With r2SCAN+rVV10, we obtain for Mg₃Zr₄N₇ (C2/m) a difference in reflectivity between polarization directions at a wavelength of 1064 nm of 33 points.
Calculations on G-phase Nb₆Co₁₆Si₇ with DFT-r2SCAN yield a shear elastic modulus of 133 GPa, a modulus of elasticity in tension of 335 GPa, a Poisson's ratio (μ) of 0.26, a theoretical density of 8.10 g/cm3, a bulk modulus of 229 GPa and an elastic anisotropy (universal index) of 0.00.